Crystal	Space group	Functional	Result
HgCs2IBr3	Immm	PET-MAD-S 1.6 (machine-learned potential)	unit cell volume (Z = 2) 606.8 Å³; volume per atom 43.34 Å³
Cu2LaP2	I4/mmm	r2SCAN	unit cell volume 170.7 Å³; number of atoms in the cell 10; volume per atom 17.07 Å³
InB3N4	P-6m2	LDA	unit cell volume 91.34 Å³; number of atoms in the cell 8
SnAs2S2Te2	I-4m2	MACE-MPA-0 (machine-learned potential)	conventional cell volume 360.1 Å³; number of atoms in the cell 14
Hf3NbO8	I-42m	PBE	unit cell volume 269.5 Å³; number of formula units Z 2
diaspore-type ScHO2	-	PBE	unit-cell volume (16 atoms) 161.8 Å³
GaH4N	Amm2	HSE06+D3	volume of the conventional unit cell (Z = 2) 118.7 Å³
GaYLaGe	Amm2	PBEsol	volume of the unit cell 196.1 Å³; number of formula units Z 2; volume per atom 24.51 Å³
Rh6YSi3B	P-6m2	PBEsol	unit cell volume (11 atoms) 149.2 Å³
Ba3CaRu2Se9	P-3m1	OFR2	volume of the unit cell (15 atoms) 392.4 Å³; volume per atom 26.16 Å³
Gd5Si3	P63/mcm	r2SCAN	conventional cell volume 409.4 Å³; number of atoms in the cell 16
MgGeN2	R-3m	PBEsol	unit cell volume (hexagonal axes, Z = 3) 113.6 Å³